crystal & space group & theory & result \\
\hline
Sr$_2$RhAg & P4/mmm, tetragonal & TM & formation energy -0.06 eV/atom \\
TlNpO$_2$(CO$_3$) & P6$_3$/mmc, hexagonal & r²SCAN+U & sizes of spin moments (with spin-orbit coupling, Np) 1.50 μB \\